AgMo₃O₁₆P₃ [P1̄] by r2SCAN+U → hole effective mass mh* at 30° from the (100) normal 31 m0, hole mass 29° off the (010) normal 49 m0
Mg₅Ni₆Al intermetallic [Immm] by DFT (r2SCAN) → DOS at the Fermi level 0.34 per eV per atom